1. YPd14Au in P4/mmm: r²SCAN Drude plasma frequency 4.20 eV, root-mean-square Fermi velocity 2.90 ×10⁵ m/s, ρλ 9.83 ×10⁻¹⁶ Ω m², plasma frequency along the direction where it is lowest 3.75 eV, largest principal plasma frequency 4.40 eV, resistivity–mean free path product along the best axis 9.09 ×10⁻¹⁶ Ω m²
2. Ba2Pd4Bi3Sb in P-4m2, no. 115: r2SCAN+rVV10 Drude plasma frequency 3.72 eV, root-mean-square Fermi velocity 5.06 ×10⁵ m/s, ρλ 20.0 ×10⁻¹⁶ Ω m², plasma frequency along the direction where it is lowest 1.67 eV, largest principal plasma frequency 4.40 eV, resistivity–mean free path product along the best axis 14.8 ×10⁻¹⁶ Ω m²